First-principles data

Ag3ScGa2Se6 [I-4] was studied in PET-MAD-S 1.6 (machine-learned potential), where its unit cell volume (Z = 4) equals 1238 Å³.
Rb3GaSb2 [Ibam] was studied in r2SCAN+rVV10, where its cell volume equals 971.3 Å³ and its number of atoms in the cell equals 24.
Within DFT-r2SCAN, Ca2Al6O11 [P42/mnm] is found to have a volume of the unit cell of 354.2 Å³, a number of atoms in the cell of 38 and a volume per atom of 9.320 Å³.
CsCl-type ZrOs was studied in DFT-PBE, where its cell volume equals 35.34 Å³ and its number of atoms in the cell equals 2.
Rh (rhodium) was studied in OFR2, where its unit cell volume equals 54.22 Å³ and its number of atoms in the cell equals 4.
Sn [P63/mmc] was studied in GFN1-xTB (tight binding), where its volume of the unit cell (8 atoms) equals 275.8 Å³.
Within DFT-PBEsol, K2Al3 [I4/mmm] is found to have a cell volume of 592.0 Å³ and a number of atoms in the cell of 20.
Within r2SCAN+D4, BSe [R-3m] is found to have a volume of the conventional unit cell (hexagonal axes, Z = 6) of 195.7 Å³.
Hf2AlSiGe [Cm] was studied in PET-OMAD-S (machine-learned potential), where its unit cell volume equals 169.2 Å³ and its number of formula units Z equals 2.
Y3AlP4 [Pm-3m] was studied in DFT-PBEsol, where its cell volume equals 168.1 Å³ and its number of formula units Z equals 1.
Within DFT (LDA), InPb2VO6 [Amm2] is found to have a unit cell volume of 272.6 Å³ and a number of atoms in the cell of 20.
HfPd5 [Cmmm] was studied in DFT-HSE06, where its volume of the conventional unit cell (12 atoms) equals 187.2 Å³.